We ran r2SCAN+rVV10 on tetragonal MnPd(110) grown on fcc Cu(110), fit 2 and found that its work of separation is 3.00 J/m², its shortest distance across is 2.38 Å and its contact potential is -0.386 eV. We ran r2SCAN+rVV10 on cubic LaMg(100) grown on hexagonal BeO(10-10) (remark: this method failed a lab check: work of separation) and found that its work of separation is 0.98 J/m². We ran r2SCAN+rVV10 on tetragonal MnPd(101) grown on wurtzite-derived Mg2PN3(100) (remark: this method failed a lab check: work of separation) and found that its work of separation is 1.35 J/m². When cubic VN(100) grown on L21 Co2FeAl(100) is calculated with r2SCAN+rVV10, the work of separation is 4.92 J/m², the shortest distance across is 1.91 Å and the contact potential is -0.353 eV.